{"formula": "Rb₂CuCl₂Br₂", "sg": "P2₁/c", "case": "Ga_Cu, 1 of 4 replaced", "xc": "Hartree-Fock", "remark": "doubtful", "M_tot per cell [Bohr magnetons]": 2, "largest single-site spin moment (m_max) [Bohr magnetons]": 0.917}
{"formula": "HPbOI", "sg": "Pnma", "case": "Sb_Pb, 25% Sb substitution", "xc": "optB88-vdW", "M_tot per cell [Bohr magnetons]": 1, "largest single-site spin moment (m_max) [Bohr magnetons]": 0.339}